Computed values

DFT-LDA gives cubic MgTiAuZn (space group F-43m, #216) (in the MgZrAuZn lattice) a lowest optical phonon at the zone centre (negative if imaginary) of 93.18 cm⁻¹.
GGA-PBEsol gives trigonal Zr4V2CN5 (space group P3m1, #156) a lowest optical phonon at the zone centre (negative if imaginary) of 68.26 cm⁻¹.
GGA-PBEsol predicts that KTl2InBr4 (space group P2/m) (-2.4% biaxial strain in the (100) plane) has a lowest optical phonon at the zone centre (negative if imaginary) of 14.97 cm⁻¹, a mean electronic relative permittivity of 4.974 and a long-wavelength refractive index (mean over directions) of 2.230.
r²SCAN gives CaO2 (space group Immm) (at 10 GPa) a lowest optical phonon at the zone centre (negative if imaginary) of 269.0 cm⁻¹.
HSE03 predicts that tetragonal NbRh3Ga2 (space group P4/mmm, #123) has a lowest optical phonon at the zone centre (negative if imaginary) of 96.63 cm⁻¹.
r²SCAN gives tetragonal MgNb2Ni3 (space group P4/mmm, #123) (biaxially strained by +1.6% in the (001) plane) a lowest optical phonon at the zone centre (negative if imaginary) of 95.60 cm⁻¹.
rigid-ion Morse (force field) predicts that orthorhombic zinc metasilicate (ZnSiO3) (space group Amm2, #38) has a lowest optical phonon at the zone centre (negative if imaginary) of 52.49 cm⁻¹.
GGA-PBEsol predicts that tetragonal KRbLiVTe4 (space group I-4, #82) has a lowest optical phonon at the zone centre (negative if imaginary) of 14.44 cm⁻¹.